Calculated properties

[r2SCAN shifted to the HSE06 gap] NaTm(CO3)2 (C2/c) (remark: 4f levels left out): E_onset (direct absorption, α = 1/μm) = 7.18 eV, computed E_onset − Eg = 0.99 eV, E_onset (direct absorption, α = 10/μm) = 7.88 eV, α at 589 nm (direct transitions only) = 0.00 per μm, ideal solar cell efficiency for a 0.5 μm thick absorber with direct absorption only = 0.0 %